| compound | symmetry | theory | remark | result |
|---|---|---|---|---|
| a-Zr-Al-Nb-O (cation ratio Zr:Al:Nb = 57:32:11) | - | r2SCAN+rVV10 | a learned potential made the glass; this method failed its lab check; its conductivities tend to be low | Allen-Feldman thermal conductivity (600 K) 1.25 W/(m K) |
| HgSn2Br6 | C2/m | r2SCAN+rVV10 | - | distance to the next valence band 0.06 eV |
| CsAgMgTe2 | I-4m2 | mBEEF | - | formation energy -0.94 eV/atom |
| Fr2CaTe2 | Ibam | r2SCAN+rVV10 | - | field gradient Vzz (Fr) -10.1 ×10²¹ V/m²; field gradient's asymmetry (Fr) 0.07; field gradient Vzz (Ca) -1.48 ×10²¹ V/m²; field gradient's asymmetry (Ca) 0.05; quadrupole coupling size (Ca) 1.46 MHz; highest NQR line (Ca) 0.313 MHz |
| Rb2Cu2TiS4 | P42/mcm | r2SCAN | - | rms displacement at 298 K (Rb, c) 0.138 Å; rms displacement at 298 K (Rb, perpendicular to c) 0.136 Å; rms displacement at 298 K (Cu, c) 0.134 Å; rms displacement at 298 K (Cu, perpendicular to c) 0.113 Å; rms displacement at 298 K (Ti, c) 0.097 Å; rms displacement at 298 K (Ti, perpendicular to c) 0.082 Å |
| ZnInON | Pca21 | r2SCAN | - | gap slope with pressure 16.1 meV/GPa; theoretical gap slope with log volume -2.21 eV; theoretical least direct gap slope with log volume -2.21 eV; hydrostatic bulk modulus 137 GPa |
| Ga/Ga2AsP(110) Schottky contact | - | r2SCAN with HSE06 band edges | this method failed a lab check: a barrier's change between two contacts on one III–V crystal; this method failed a lab check: a barrier's change between two nitrides or other such compounds on Si or Ge | electron barrier 1.25 eV; hole barrier 0.562 eV |
| BaAg2SnSe4 | I222 | r2SCAN + SOC | The undoped crystal's own electrons and holes change the coefficient by 10 μV/K or more up to 10¹⁸ per cm³ at 600 K and up to 10¹⁹ at 900 K, and the second set's often at heavier doping and lower temperature too. Those values hang on the gap, and on giving electrons and holes the same relaxation time. r2SCAN usually makes a gap too narrow. HSE06 gives these bands a gap of 0.88 eV | undoped Seebeck coefficient with scattering by density of states (300 K) -283 μV/K; undoped Seebeck coefficient with scattering by density of states (600 K) -123 μV/K; undoped Seebeck coefficient with scattering by density of states (900 K) -17 μV/K |
| CaPt2B | P6222 | r2SCAN | - | field gradient Vzz (Ca) 1.19 ×10²¹ V/m²; field gradient's asymmetry (Ca) 0.86; quadrupole coupling size (Ca) 1.17 MHz; highest NQR line (Ca) 0.231 MHz; field gradient Vzz (B) -1.07 ×10²¹ V/m²; field gradient's asymmetry (B) 0.79 |
| Ba6BiP3 | P21/m | r2SCAN + SOC | - | r2SCAN gap with the coupling 0.56 eV |
| La2RhZn | P21/m | r2SCAN | - | permittivity at 633 nm (ε1) -3.9; permittivity at 633 nm (ε2) 15 |
| Mg2LaSbO6 | R3 | r2SCAN | - | density 5.557 g/cm³; mean distance to the nearest neighbour 2.041 Å; lattice constant a 5.394 Å; lattice constant c 14.42 Å; mean distance from the La site to its 6 nearest neighbours 2.469 Å |